Calculated properties

In the lab, unstrained Mn3Ga (D0_22, I4/mmm) shows an ordered moment of 3.29 μB (for Mn, 2b site, total magnitude, tilted 21 deg from c-axis, neutron diffraction). Calculations on cubic Mn3Ga (Fm-3m) (+3% biaxial strain in the (111) plane) with r2SCAN-L yield a near-Fermi-level density of states (DOS, window half-width ≈ 0.2 eV) of 0.621 states/eV per atom, an average v<sub>F</sub> of 2.230 10⁵ m/s and a largest local spin magnetic moment μ<sub>spin</sub> of 3.209 μB. With DFT-r2SCAN, we obtain for BaRh<sub>2</sub>Ga<sub>2</sub> (Fddd) (remark: metallic, and in good metals electrons carry most of the heat) a Pugh ratio (K/G) of 2.74, a longitudinal elastic wave velocity (v<sub>l</sub>) of 4.03 km/s, a transverse wave speed c<sub>T</sub> of 2.00 km/s, a mean sound speed of 2.24 km/s, a θ<sub>D</sub> of 240 K and a κ<sub>ph</sub>,min of 0.58 W/m·K. With r2SCAN+rVV10, we obtain for Mn<sub>2</sub>Au(103) on a MgSe<sub>2</sub>(100) substrate, lattice match 2 (remark: this method failed a lab check: work of separation) an interfacial work of separation of 1.76 J m-2. Calculations on Y<sub>4</sub>P<sub>3</sub> (R-3m) with r2SCAN+rVV10 yield a reflectance at a wavelength of 450 nm of 33 %, a reflectance at a wavelength of 550 nm of 23 %, a reflectance at a wavelength of 633 nm of 37 % and a reflectance at a wavelength of 650 nm of 40 %. With r2SCAN+rVV10, from the optical spectrum, we obtain for Mg2PdAgGeSb (R3m) a free-carrier plasma frequency ω<sub>p</sub> of 6.16 eV. Calculations on ZrIrCuZn (I-4m2) with DFT-r2SCAN yield a mean atomic volume of 15.3 A^3/atom. Calculations on Y<sub>2</sub>ZrTe<sub>4</sub> (C2/m) with DFT-HSE06 yield a calculated band gap with SOC of 0.00 eV. Calculations on NiGa<sub>3</sub> (Cmcm) with DFT-r2SCAN yield a N(E<sub>F</sub>) of 0.25 per eV per atom.